DFT results

With r2SCAN, we obtain for the tantalum ruthenium tin germanide Ta₂Ru₄SnGe in I4₁/amd a cell volume V (32 atoms) of 490.2 Å³. Calculations on LuTaO4 in I41md with SevenNet-0 (machine-learned potential) yield a cell volume V (24 atoms) of 310.5 Å³.